Calculated properties

Task: estimate the r2SCAN result for cubic CuSc5Se8 (No. 216).
Answer: shear modulus of elasticity 22.3 GPa, Young's modulus of elasticity 60.2 GPa, ν 0.35, ρ 4.48 g cm⁻³, inverse volume compressibility 66.8 GPa and universal anisotropy index A^U 0.44

Task: estimate the r2SCAN result for orthorhombic Gd2B3C2 (No. 65).
Answer: shear modulus of elasticity 65.0 GPa, Young's modulus of elasticity 170 GPa, ν 0.31, ρ 7.07 g cm⁻³, inverse volume compressibility 146 GPa and universal anisotropy index A^U 10

Q: What does r2SCAN+rVV10 give for C2H6NaO3PSe (P21/c)?
A: The shear modulus of elasticity is 6.7 GPa, the Young's modulus of elasticity is 16.3 GPa, the ν is 0.22, the ρ is 2.24 g cm⁻³, the inverse volume compressibility is 8.0 GPa and the universal anisotropy index A^U is 2.7.

Task: estimate the r2SCAN result for Sc6CrRu5 (Cmmm).
Answer: shear modulus of elasticity 57.5 GPa, Young's modulus of elasticity 151 GPa, ν 0.31, ρ 6.86 g cm⁻³, inverse volume compressibility 135 GPa and universal anisotropy index A^U 0.33

Q: What does r2SCAN give for Ir2AgSn4 (R-3m)?
A: The shear modulus of elasticity is 33.7 GPa, the Young's modulus of elasticity is 90.9 GPa, the ν is 0.35, the ρ is 10.7 g cm⁻³, the inverse volume compressibility is 100 GPa and the universal anisotropy index A^U is 0.51.

Task: estimate the r2SCAN+rVV10 result for hexagonal K6Na3GaSb4 (No. 194).
Answer: shear modulus of elasticity 12.4 GPa, Young's modulus of elasticity 30.8 GPa, ν 0.24, ρ 3.10 g cm⁻³, inverse volume compressibility 19.9 GPa and universal anisotropy index A^U 0.07

Task: estimate the r2SCAN result for monoclinic LuTe2 (No. 12).
Answer: shear modulus of elasticity 20 GPa and Young's modulus of elasticity 49 GPa

Q: What does r2SCAN give for LuAlO3 (P63/mmc)?
A: The shear modulus of elasticity is 99.0 GPa, the Young's modulus of elasticity is 255 GPa, the ν is 0.29, the ρ is 7.35 g cm⁻³, the inverse volume compressibility is 199 GPa and the universal anisotropy index A^U is 0.56.
As measured, LuAlO3 (perovskite, Pnma) has a density of 8.3 g/cm³ (single crystal, Ce-activated).

Q: What does r2SCAN give for tetragonal PdGa5 (No. 140)?
A: The shear modulus of elasticity is 43.9 GPa, the Young's modulus of elasticity is 113 GPa, the ν is 0.28, the ρ is 7.36 g cm⁻³, the inverse volume compressibility is 84.8 GPa and the universal anisotropy index A^U is 0.33.

Task: estimate the r2SCAN result for rhombohedral ZrCu8In3 (No. 160).
Answer: shear modulus of elasticity 53.4 GPa, Young's modulus of elasticity 141 GPa, ν 0.32, ρ 8.94 g cm⁻³, inverse volume compressibility 129 GPa and universal anisotropy index A^U 0.21

Task: estimate the r2SCAN result for RbGa7 (R-3m).
Answer: shear modulus of elasticity 22.5 GPa, Young's modulus of elasticity 57.9 GPa, ν 0.29, ρ 5.30 g cm⁻³, inverse volume compressibility 45.4 GPa and universal anisotropy index A^U 0.85

Q: What does r2SCAN give for hexagonal tricobalt nitride?
A: The shear modulus of elasticity is 96 GPa and the Young's modulus of elasticity is 248 GPa.

Task: estimate the r2SCAN+rVV10 result for CsRbGeS3 (C2/m).
Answer: shear modulus of elasticity 9.2 GPa, Young's modulus of elasticity 23.8 GPa, ν 0.30, ρ 3.40 g cm⁻³, inverse volume compressibility 19.1 GPa and universal anisotropy index A^U 2.2

Q: What does r2SCAN+U give for monoclinic NaV2O4 (No. 15)?
A: The shear modulus of elasticity is 39.6 GPa, the Young's modulus of elasticity is 103 GPa, the ν is 0.29, the ρ is 3.77 g cm⁻³, the inverse volume compressibility is 64.4 GPa and the universal anisotropy index A^U is 14.

Q: What does r2SCAN give for rhombohedral Hf2GaAl3 (No. 166)?
A: The shear modulus of elasticity is 103 GPa, the Young's modulus of elasticity is 243 GPa, the ν is 0.18, the ρ is 8.32 g cm⁻³, the inverse volume compressibility is 128 GPa and the universal anisotropy index A^U is 0.02.

Task: estimate the r2SCAN result for Mn3AlC (Pm-3m).
Answer: shear modulus of elasticity 79 GPa and Young's modulus of elasticity 193 GPa

Q: What does r2SCAN+rVV10 give for orthorhombic Cd4TeSe3 (No. 25)?
A: The shear modulus of elasticity is 14 GPa and the Young's modulus of elasticity is 39 GPa.

Task: estimate the r2SCAN+U result for MnNb3O8 (Cm).
Answer: shear modulus of elasticity 48.7 GPa, Young's modulus of elasticity 133 GPa, ν 0.37, ρ 4.65 g cm⁻³, inverse volume compressibility 164 GPa and universal anisotropy index A^U 1.2

Q: What does r2SCAN give for trigonal La2CF2 (No. 164)?
A: The shear modulus of elasticity is 48.9 GPa, the Young's modulus of elasticity is 126 GPa, the ν is 0.29, the ρ is 5.97 g cm⁻³, the inverse volume compressibility is 101 GPa and the universal anisotropy index A^U is 0.06.

Q: What does r2SCAN give for rhombohedral Rh3Pd2 (No. 166)?
A: The shear modulus of elasticity is 98.9 GPa, the Young's modulus of elasticity is 261 GPa, the ν is 0.32, the ρ is 12.2 g cm⁻³, the inverse volume compressibility is 237 GPa and the universal anisotropy index A^U is 0.65.

Task: estimate the r2SCAN+rVV10 result for tetragonal AgZn2AlSe4 (No. 121).
Answer: shear modulus of elasticity 23 GPa and Young's modulus of elasticity 63 GPa

Task: estimate the r2SCAN result for monoclinic Y2Rh2Sn (No. 15).
Answer: shear modulus of elasticity 33.5 GPa, Young's modulus of elasticity 91.1 GPa, ν 0.36, ρ 7.83 g cm⁻³, inverse volume compressibility 109 GPa and universal anisotropy index A^U 0.46

Task: estimate the r2SCAN result for ScZr2O3 (P-62m).
Answer: shear modulus of elasticity 115 GPa and Young's modulus of elasticity 288 GPa

Task: estimate the PBEsol result for orthorhombic CrMnIr4 (No. 59).
Answer: shear modulus of elasticity 192 GPa and Young's modulus of elasticity 478 GPa